Compound; Space group; Case; Functional; Result; lab value
selenium dioxide; Pmc2₁; under biaxial strain of +2% in the (010) plane; HSE06+BSE; "lowest direct exciton binding energy 1.137 eV; optical gap (lowest bright exciton) 4.144 eV; photon energy at which the absorption coefficient reaches 10 μm⁻¹ 3.990 eV; R(589 nm) 12.93 %; index of refraction at 589 nm 2.123"; unstrained SeO2 (P42/mbc): refractive index 1.76 (at 589 nm)
SrBF₅; Pmn2₁; -; HSE06+BSE; "lowest direct exciton binding energy 2.100 eV; optical gap (lowest bright exciton) 8.089 eV; photon energy at which the absorption coefficient reaches 10 μm⁻¹ 7.902 eV; R(589 nm) 4.113 %; index of refraction at 589 nm 1.509; index of refraction at 193 nm 1.661"; -